Calculated properties

compound & space group & case & method & highest power factor over relaxation time (300 K) [×10¹⁰ W/(m K² s)] & highest power factor over relaxation time (600 K) [×10¹⁰ W/(m K² s)] & highest power factor over relaxation time (900 K) [×10¹⁰ W/(m K² s)] \\
\hline
BaGeO3 & P212121 & electrons & r²SCAN + SOC & 2.7 & 7.6 & 14 \\